r2SCAN run on ytterbium gallium garnet (Yb3Ga5O12) finished: average volume per atom = 11 A^3/atom
r²SCAN with HSE06 band edges run on Ba2MgB6O12 (space group R-3), Li on Mg's site (remark: further charges may be stable) finished: (0/-1) level relative to the valence band maximum = 1.71 eV, (0/-1) level's depth below the conduction band minimum = 5.48 eV
r²SCAN+rVV10 run on Fr2Te (space group Fm-3m) finished: CBM effective mass = 0.28 m_0
r2SCAN run on ordered BaMg0.5Zn0.5 (space group #123) finished: unscreened free-electron (Drude) plasma energy = 3.83 eV, lowest bare plasma energy over all polarisations = 3.23 eV, position of the lowest plasmon resonance = 7.91 eV, Q_LSP (−ε′/ε″) at 633 nm = 0.05, opaque-surface solar absorptance α_sol = 39 %, luminous transmittance of a 10 nm thick film = 33 %
r2SCAN run on YAuSnS3 (space group #63) finished: energy above the convex hull = 46 meV atom⁻¹, E_coh per atom = 4.44 eV atom⁻¹, mass per unit volume = 5.69 g cm⁻³, formation energy per atom including spin-orbit coupling = -1.155 eV atom⁻¹
r²SCAN+rVV10 run on Sr3Au4As2 (space group C2/m) finished: 5d orbital population per Au atom (occupied states) = 9.8, normalized first moment of the occupied Au 5d projected density of states about E_F = -4.51 eV, 4s orbital population per As atom (occupied states) = 1.8, normalized first moment of the occupied As 4s projected density of states about E_F = -10.85 eV, 4p orbital population per As atom (occupied states) = 4.4, normalized first moment of the occupied As 4p projected density of states about E_F = -2.69 eV
r²SCAN+rVV10 run on YScSb2 (space group #123) finished: intraband plasma frequency = 2.18 eV, rms electron group velocity at E_F = 6.27 ×10⁵ m/s, electrical resistivity times electron MFP = 67.4 ×10⁻¹⁶ Ω m², min. plasma freq. = 2.06 eV, largest principal value of ω_p = 2.39 eV, resistivity × MFP along the best axis = 57.2 ×10⁻¹⁶ Ω m²
r2SCAN run on (110)-oriented MgNi2O4 surface (space group #88), terminated by a half-occupied layer of Mg, with O beneath, from the bulk band edges finished: surface EA = 4.9 eV
r2SCAN run on BaMg2GaGe (space group I4mm) finished: average QTAIM charge of Ba = 1.20 e, average QTAIM charge of Mg = 1.40 e, average QTAIM charge of Ga = -1.87 e, average QTAIM charge of Ge = -2.12 e
SOGGA run on Mn2Fe (space group C2/m), (110) surface, 11.7 Å film (remark: doubtful) finished: workfunction = 4.1 eV
r²SCAN with spin–orbit coupling run on ordered Hf0.75Ti0.25S2 (space group #166) finished: energy separation of the spin-split valence bands = 0.00 meV, valence-band spin-splitting coefficient α = 0.00 eV Å, CB spin splitting = 0.00 meV, linear spin-splitting coefficient of the conduction band = 0.00 eV Å
r2SCAN run on Mg6TiO8 (space group #225) (remark: without LO-TO splitting) finished: ω_max(Γ) = 671 cm-1